Computed values

Within HSE06 hybrid DFT, cubic GaMgRhZn (space group F-43m, no. 216) is found to have a cell volume V (Z = 4) of 235.7 Å³ and a volume per atom of 14.73 Å³. Within r2SCAN meta-GGA, monoclinic Ni6ZnZr2 (space group C2/m, no. 12) is found to have a unit cell volume of 233.6 Å³ and a number of atoms in the cell of 18. orthorhombic Al2AsIn2P2Sb (space group Pmm2, no. 25) was studied in r2SCAN+D3(BJ)-ATM, where its unit cell volume (8 atoms) equals 203.0 Å³. Within r2SCAN+rVV10, K2RhCl5·H2O (space group Pnma) is found to have a volume of the unit cell of 876.0 Å³, a number of formula units Z of 4 and a volume per atom of 19.91 Å³.